Calculated properties

PET-OMAD-S (machine-learned potential) gives CaMgMo2N6 [P1] a conventional cell volume of 138.3 Å³, a number of atoms in the cell of 10 and a volume per atom of 13.83 Å³. PET-OMat-S (machine-learned potential) predicts that Ge₃Si₃N₈ [R3̄m, no. 166] has a volume of the unit cell (hexagonal axes) of 389.5 Å³, a number of formula units Z of 3 and a volume per atom of 9.273 Å³. r2SCAN+rVV10 predicts that half-Heusler MgNiSb has a unit-cell volume (Z = 4) of 217.4 Å³. PET-OMAD-S (machine-learned potential) gives Cu₃Sn [Pm3̄m, no. 221] a unit-cell volume of 55.33 Å³ and a number of formula units Z of 1. r2SCAN+rVV10 gives Sr₂HgTl [Fm3̄m, no. 225] a unit-cell volume of 506.2 Å³ and a number of atoms in the cell of 16. SCAN gives K2CdHgSb2 [P-6m2] a conventional cell volume of 203.8 Å³ and a number of formula units Z of 1. LDA predicts that sodalite-type magnesium oxide has a volume of the unit cell of 168.9 Å³ and a number of formula units Z of 6. r2SCAN predicts that InHBr₂ [Immm, no. 71] has a cell volume of 201.7 Å³ and a number of formula units Z of 2.